DFT results

crystal, space group, case, functional, result
RhNi4, I4/mmm, "(001) surface, 8.7 Å film", PBEsol+DMFT, linear specific heat coefficient γ 131.00 mJ/(mol K²)
tetragonal NiFe2Cr, I4/mmm, -, r2SCAN, energy above the convex hull 90 meV/atom; cohesive energy of the solid 4.34 eV per atom; DOS at the Fermi level 0.54 per eV per atom; bare linear specific-heat coefficient γb 5.12 mJ/(mol K²); ρ_calc 7.86 g cm⁻³
rhombohedral CoCd6, R-3, -, PBEsol+DMFT, linear specific heat coefficient γ 14.686 mJ/(mol K²)
rhombohedral Bi, -, -, r²SCAN+rVV10, electronic contribution to the heat capacity 0.1 J/(mol K)
tetragonal ordered Hf0.5Ti0.5N, I41/amd, -, r2SCAN, phonon entropy Sph(50 K) 1.8 J/(mol K); phonon entropy Sph(100 K) 9.2 J/(mol K); phonon entropy Sph(200 K) 25.2 J/(mol K); phonon entropy Sph(298 K) 39.0 J/(mol K); phonon entropy Sph(600 K) 69.2 J/(mol K); phonon entropy Sph(1000 K) 93.6 J/(mol K)
hexagonal ordered BaAgAs0.5P0.5, P-6m2, -, r²SCAN+rVV10, "CV,m at 50 K 36.6 J/(mol K); CV,m at 100 K 58.5 J/(mol K); CV,m at 200 K 69.9 J/(mol K); CV,m at 298 K 72.6 J/(mol K); CV,m at 600 K 74.1 J/(mol K); CV,m at 1000 K 74.7 J/(mol K)"
tetragonal K3O3N, I4cm, -, r2SCAN, "CV,m at 50 K 59.5 J/(mol K); CV,m at 100 K 106.4 J/(mol K); CV,m at 200 K 135.8 J/(mol K); CV,m at 298 K 147.0 J/(mol K); CV,m at 600 K 162.4 J/(mol K); CV,m at 1000 K 169.4 J/(mol K)"
Z-phase CrTaN, -, "(110) slab, 8.5 Å slab", PBEsol+DMFT, linear specific heat coefficient γ 4.191 mJ/(mol K²)
orthorhombic Au4Ca4Ba3, Immm, -, r2SCAN, energy above the convex hull 38 meV/atom; cohesive energy of the solid 3.18 eV per atom; DOS at the Fermi level 0.79 per eV per atom; bare linear specific-heat coefficient γb 20.5 mJ/(mol K²); ρ_calc 6.20 g cm⁻³; spin-orbit-corrected formation energy per atom -0.629 eV per atom
cubic NiPbO3, Pm-3m, -, PBEsol+DMFT, linear specific heat coefficient γ 10.545 mJ/(mol K²)
cubic AlRuCoV, F-43m, -, r2SCAN, energy above the convex hull 53 meV/atom; cohesive energy of the solid 5.35 eV per atom; DOS at the Fermi level 0.50 per eV per atom; bare linear specific-heat coefficient γb 4.72 mJ/(mol K²); ρ_calc 7.85 g cm⁻³
Hf2NbB6, P6/mmm, -, PBEsol+DMFT, linear specific heat coefficient γ 4.518 mJ/(mol K²)